First-principles data

optB88-vdW predicts that Au2Cu (space group Fmmm) (I4mm order) has a calculated band gap of 0.0 eV.
HSE gives K6InF12 (space group R-3, rhombohedral) a calculated band gap of 3.5 eV.